Calculated properties

HfZr3Ga4Sb4 in No. 107 was studied in HISS, where its volume of the unit cell equals 514.7 Å³, its number of formula units Z equals 2 and its volume per atom equals 21.44 Å³.
ZrAlZn in I4mm was studied in N12, where its volume of the unit cell (Z = 2) equals 104.3 Å³.
Within MACE-MPA-0 (machine-learned potential), MgLaCuGa2 in No. 119 is found to have a volume of the unit cell (10 atoms) of 209.2 Å³.
TiGeSi in No. 13 was studied in MACE-MPA-0 (machine-learned potential), where its volume of the unit cell equals 180.8 Å³, its number of formula units Z equals 4 and its volume per atom equals 15.07 Å³.
Ni2CoAl3 in No. 156 was studied in DFT (r2SCAN), where its volume of the unit cell equals 75.51 Å³ and its number of formula units Z equals 1.
BaLaCu10 in No. 47 was studied in DFT (PBEsol), where its volume of the unit cell (12 atoms) equals 187.7 Å³.
Within DFT (PBEsol), Ta3Si in No. 82 is found to have a volume of the unit cell (32 atoms) of 530.2 Å³.
Within BLYP, CsYS2 in No. 166 is found to have a volume of the unit cell (hexagonal axes, 12 atoms) of 371.9 Å³.
ZrCuAl5 in No. 123 was studied in DFT (r2SCAN), where its volume of the unit cell equals 116.0 Å³ and its number of formula units Z equals 1.
B2 ruthenium monoaluminide was studied in r²SCAN+D4, where its volume of the unit cell (2 atoms) equals 26.32 Å³.
Within MACE-MPA-0 (machine-learned potential), PrNiC2 in Amm2 is found to have a volume of the unit cell (Z = 2) of 108.8 Å³.
TiMoGe in No. 129 was studied in DFT (r2SCAN), where its volume of the unit cell (Z = 2) equals 92.52 Å³.